Within DD-RSH-CAM, the point defect Ge(In) in zinc-blende InP (space group F-43m) is found to have a (+/0) CTL below the CBM of 0.00 eV.
Within r2SCAN with HSE06 band edges, the point defect Ni(i) in Ni2Sc2O7 (space group Fd-3m) (remark: further charges may be stable) is found to have a (4+/3+) CTL below the CBM of 1.67 eV and a (3+/2+) CTL below the CBM of 1.34 eV.
Within HSE06, the point defect Ge(Nb) in ζ-Nb2O5 is found to have a (+/0) CTL below the CBM of 3.47 eV and a (0/-) CTL below the CBM of 2.66 eV.
The point defect Co(C) in 4H-SiC (space group P63mc) (Wyck. 2a, frac. coords. 0 0 0.19) was studied in DD-RSH-CAM (remark: further charges may be stable), where its (0/-) CTL below the CBM equals 0.48 eV.